With HSE06, we obtain for Sc on the Zr site (Sc_Zr) (4-fold site) in AlNi4Zr5 (P4/m) (1/15 substitution) a substitution energy of -0.26 eV.